| Compound | Space group | System | Functional | Remark | Result |
|---|---|---|---|---|---|
| ferroelectric orthorhombic HfO2 | - | hole-type charge carriers | HSE06+SOC | - | maximum S²σ/τ at 300 K 14 ×10¹⁰ W/(m K² s); maximum S²σ/τ at 600 K 35 ×10¹⁰ W/(m K² s); maximum S²σ/τ at 900 K 49 ×10¹⁰ W/(m K² s) |
| alpha-ThCl4 | - | hole-type charge carriers | HSE06+SOC | - | maximum S²σ/τ at 300 K 4.6 ×10¹⁰ W/(m K² s); maximum S²σ/τ at 600 K 12 ×10¹⁰ W/(m K² s); maximum S²σ/τ at 900 K 19 ×10¹⁰ W/(m K² s) |
| Hg4TeSeS2 | I-42m | electrons | r2SCAN+SOC | The undoped crystal's own electrons and holes change the coefficient by 10 μV/K or more up to 10¹⁸ per cm³ at 300 K, up to 10¹⁹ at 600 K and up to 10¹⁹ at 900 K, and the second set's often at heavier doping and lower temperature too. Those values hang on the gap, and on giving electrons and holes the same relaxation time. r2SCAN usually makes a gap too narrow | maximum S²σ/τ at 300 K 1.1 ×10¹⁰ W/(m K² s); maximum S²σ/τ at 600 K 2.8 ×10¹⁰ W/(m K² s); maximum S²σ/τ at 900 K 5.4 ×10¹⁰ W/(m K² s) |
| HgZnSe2 | Pmn21, no. 31 | hole-type charge carriers | r2SCAN+SOC | The undoped crystal's own electrons and holes change the coefficient by 10 μV/K or more up to 10¹⁹ per cm³ at 600 K and up to 10¹⁹ at 900 K, and the second set's often at heavier doping and lower temperature too. Those values, of which some even have their sign reversed, hang on the gap, and on giving electrons and holes the same relaxation time. r2SCAN usually makes a gap too narrow | maximum S²σ/τ at 300 K 6.6 ×10¹⁰ W/(m K² s); maximum S²σ/τ at 900 K 32 ×10¹⁰ W/(m K² s) |